Pd6Ge2Sb (P-62m) by r2SCAN → reflectance (450 nm) 52 %, reflectance (550 nm) 58 %, reflectance (633 nm) 58 %, reflectance (650 nm) 58 %
SnS on PbBi2Te4 by r2SCAN+rVV10 (remark: unreliable, as it has next to no gap) → binding energy 17.83 meV/Å², spacing 3.376 Å
IrCuAl2 (Cmme), -2.4% uniaxial strain along [010], other dimensions held by rMS-RPBEl → calculated band gap 0.00 eV
Sr2MgAs2 (Cmc2_1) by r2SCAN+rVV10 → nearest neighbours (Mg–As) 2.64 Å, nearest neighbours (Sr–As) 3.05 Å
Pt5AuSi (P4/mmm) by r2SCAN → bulk modulus 228 GPa
Y2ScSb2 (P4/mbm) by r2SCAN+rVV10 → shear modulus 47.4 GPa, Young's modulus 117 GPa, Poisson ratio 0.23, density 5.85 g/cm³, hydrostatic bulk modulus 71.5 GPa, universal anisotropy index 0.09
CeCu5Au (Pnma) by r2SCAN → nearest neighbours (Cu–Cu) 2.45 Å, nearest neighbours (Cu–Au) 2.63 Å, nearest neighbours (Ce–Cu) 2.92 Å
Ba3Sn3Bi4 (P2_1/m) by r2SCAN → density 7.07 g/cm³, energy above competing phases 60 meV/atom, cohesive energy 3.14 eV/atom, states at Fermi level 0.36 per eV per atom